compound & space group & functional & states at the Fermi level per eV per atom of its element (Sc 3d) & states at the Fermi level per eV per atom of its element (Zr 4d) & states at the Fermi level per eV per atom of its element (P 3p) \\
\hline
Sc$_5$ZrP$_6$ & C2/m & DFT (r2SCAN) & 0.23 & 0.39 & 0.069 \\